Formula	Symmetry	Case	Theory	Lattice thermal conductivity (a) [W/(m K)]	Lattice thermal conductivity (b) [W/(m K)]	Lattice thermal conductivity (c) [W/(m K)]
Ge2SeS	P21/m	at 600 K	r²SCAN+rVV10	1.5	4.0	0.65